formula	symmetry	functional	result
a-Si$_{0.61}$Al$_{0.39}$O$_{1.247}$N$_{0.372}$	-	a learned potential	density 2.653 g/cm³; number density 79.227 atoms/nm³; mean coordination of the cations 4.094
triclinic AgInSi$_2$AsP$_3$	P1	DFT (r2SCAN)	density 4.34 g/cm³; energy above competing phases 9 meV/atom; cohesive energy 3.66 eV/atom
monoclinic YTi$_4$N$_5$	C2/m	DFT (r2SCAN)	density 5.56 g/cm³; energy above competing phases 96 meV/atom; cohesive energy 6.53 eV/atom; states at Fermi level 0.37 per eV per atom
tetragonal Ra$_8$HfTi$_7$O$_{24}$	I4mm	DFT (r2SCAN)	density 8.04 g/cm³; energy above competing phases 9 meV/atom; cohesive energy 6.29 eV/atom